First-principles data

Q: What does r2SCAN give for W2Co3Si in P63/mmc?
A: The distance between nearest cobalt atoms is 2.30 Å, the minimum Co–Si interatomic distance is 2.31 Å and the minimum W–Co interatomic distance is 2.67 Å.

Q: What does r2SCAN give for Cr4Al8Si3 in P-1?
A: The minimum Cr–Si interatomic distance is 2.27 Å, the minimum Cr–Al interatomic distance is 2.42 Å and the minimum Al–Si interatomic distance is 2.50 Å.

Task: estimate the r2SCAN result for Zr2Ni2Cu in P4/mbm.
Answer: distance between nearest nickel atoms 2.45 Å, minimum Zr–Ni interatomic distance 2.54 Å and minimum Ni–Cu interatomic distance 2.71 Å

Task: estimate the r²SCAN+rVV10 result for MgSn5Te6 in C2/m.
Answer: minimum Mg–Te interatomic distance 3.02 Å and minimum Sn–Te interatomic distance 3.12 Å